Simulation summary

With r²SCAN, we obtain for InAlO3 (Pm-3m) (constrained to the LaAlO3 lattice) a density of states within about 0.2 eV of the Fermi energy of 0.277 states/eV per atom.

Calculations on Mo4WAl (C2/m) with HSEsol+SOC yield a density of states within about 0.2 eV of the Fermi energy of 0.399 states/eV per atom.

With r²SCAN+rVV10, we obtain for MoPAs (Cmc21) a density of states within about 0.2 eV of the Fermi energy of 0.160 states/eV per atom.

Calculations on FePt2Ni (P4/mmm) with r²SCAN yield a density of states within about 0.2 eV of the Fermi energy of 0.577 states/eV per atom, an average vF of 4.393 10⁵ m/s, a near-EF spin polarization of -53.34 % and a maximum atom-resolved spin moment of 3.497 μ_B.

With PBEsol, we obtain for LaCoSn6 (P4/mmm) (at a pressure of 0.5 GPa) a density of states within about 0.2 eV of the Fermi energy of 0.800 states/eV per atom.

Calculations on Ti2GaGe3 (Amm2) with HSE06 (remark: doubtful: the k-mesh, or the interpolation on it, may be too coarse) yield a density of states within about 0.2 eV of the Fermi energy of 0.252 states/eV per atom.

With PBEsol, we obtain for TaW2Mo2 (R-3m) a density of states within about 0.2 eV of the Fermi energy of 0.426 states/eV per atom, a G_VRH of 126.3 GPa, a Young's modulus (Voigt–Reuss–Hill average) of 329.8 GPa, an elastic modulus C11 of 443.1 GPa, an elastic modulus C12 of 193.4 GPa and an elastic modulus C13 of 207.7 GPa.

Calculations on SrCd3Ga (I4mm) with LDA yield a density of states within about 0.2 eV of the Fermi energy of 0.454 states/eV per atom.

Calculations on PdCoIn2 (Fm-3m) with LDA yield a density of states within about 0.2 eV of the Fermi energy of 0.750 states/eV per atom, an average vF of 4.300 10⁵ m/s, a near-EF spin polarization of -20.15 % and a maximum atom-resolved spin moment of 0.337 μ_B.

With r²SCAN, we obtain for CuAu (P-3m1) a density of states within about 0.2 eV of the Fermi energy of 0.297 states/eV per atom, an average vF of 11.18 10⁵ m/s, an isotropically averaged Drude plasma energy of 8.329 eV, a free-carrier plasma energy in the ab plane of 8.862 eV, an unscreened plasma frequency along c of 7.145 eV and a product of resistivity and electron mean free path, averaged over directions of 8.279 10⁻¹⁶ Ω m².

With r²SCAN, we obtain for SrNbF6 (Fm-3m) (-3.6% uniaxial strain along [110], other dimensions held) a density of states within about 0.2 eV of the Fermi energy of 1.767 states/eV per atom, a strain energy per atom of 8.326 meV per atom and a longitudinal stress in uniaxial tension (+) or compression (−) of -3.174 GPa.

With PBEsol, we obtain for Nb8Cr (I4/mmm) a density of states within about 0.2 eV of the Fermi energy of 1.360 states/eV per atom.

With vdW-DF3-opt1, we obtain for Ni2Te3 (R-3) a density of states within about 0.2 eV of the Fermi energy of 0.561 states/eV per atom.

Calculations on Cd2LaNi (Cmcm) with LDA yield a density of states within about 0.2 eV of the Fermi energy of 0.498 states/eV per atom.

With r²SCAN+SOC, we obtain for Ta5Ru (P4/mmm) a density of states within about 0.2 eV of the Fermi energy of 0.712 states/eV per atom.

Calculations on γ-titanium aluminide with LDA yield a density of states within about 0.2 eV of the Fermi energy of 0.948 states/eV per atom and an average vF of 3.540 10⁵ m/s.

With HSE06, we obtain for Ag3Pd5 (Cm) a density of states within about 0.2 eV of the Fermi energy of 0.563 states/eV per atom.

With r²SCAN+D3(BJ), we obtain for TaNbPt3 (Cmcm) (remark: doubtful) a density of states within about 0.2 eV of the Fermi energy of 0.557 states/eV per atom.

Calculations on TiMo (Pmmn) with HSE06 yield a density of states within about 0.2 eV of the Fermi energy of 0.664 states/eV per atom, a G_VRH of 80.47 GPa, a Young's modulus (Voigt–Reuss–Hill average) of 211.1 GPa, a Poisson's ratio νH in the Hill approximation of 0.312, a longitudinal sound velocity vl (polycrystalline) of 6.267 km s⁻¹ and a polycrystalline shear wave velocity of 3.278 km s⁻¹.

With LDA+SOC, we obtain for Pd2Pt2Al (C2/m) a density of states within about 0.2 eV of the Fermi energy of 0.746 states/eV per atom.

With PBEsol, we obtain for BaSrAgCuO4 (Pmmm) (+2.4% shear strain between [100] and [001]) a density of states within about 0.2 eV of the Fermi energy of 0.176 states/eV per atom, a strain energy per atom of 1.095 meV per atom and a shear stress of 0.998 GPa.

With PBEsol, we obtain for Sc6O (P-31m) a density of states within about 0.2 eV of the Fermi energy of 1.466 states/eV per atom.

With r²SCAN, we obtain for TiAgZnAl (Pmmm) a density of states within about 0.2 eV of the Fermi energy of 0.638 states/eV per atom and an average vF of 4.122 10⁵ m/s.

With PBEsol, we obtain for Ga2Sb2NP3 (P3m1) a density of states within about 0.2 eV of the Fermi energy of 0.219 states/eV per atom.

Calculations on tetragonal SrCuO2 (strained +6.75% in shear between [110] and [001]) with PBEsol yield a density of states within about 0.2 eV of the Fermi energy of 0.176 states/eV per atom, an average vF of 6.814 10⁵ m/s, a strain energy per atom of 10.02 meV per atom and a shear stress of 3.693 GPa.

With HSE06, we obtain for AlW7 (P4/mmm) a density of states within about 0.2 eV of the Fermi energy of 0.380 states/eV per atom.

Calculations on In2GaTe2Se (I4mm) with PBEsol yield a density of states within about 0.2 eV of the Fermi energy of 0.467 states/eV per atom.

Calculations on a LaMnTiGe2(100) slab (I-4m2) (4.1 Å thick film) with PBEsol (remark: doubtful) yield a density of states within about 0.2 eV of the Fermi energy of 0.918 states/eV per atom, a near-EF spin polarization of -27.19 % and a maximum atom-resolved spin moment of 2.233 μ_B.

With MS1, we obtain for In2Cu (P-3m1) a density of states within about 0.2 eV of the Fermi energy of 0.357 states/eV per atom.

With MS-B86bl, we obtain for ordered CoGa0.8Al0.2 (P4/mmm) (under uniaxial strain of +0.75% in the [110] direction) (remark: doubtful: the average over energy may be far from the value at the Fermi level itself, and can even change the other way) a density of states within about 0.2 eV of the Fermi energy of 0.569 states/eV per atom.

With optB88-vdW, we obtain for Ca2Pt2GaSn3 (Cm) a density of states within about 0.2 eV of the Fermi energy of 0.350 states/eV per atom.

Calculations on NbPt2 (Immm) with r²SCAN+SOC yield a density of states within about 0.2 eV of the Fermi energy of 0.530 states/eV per atom and an average vF of 6.102 10⁵ m/s.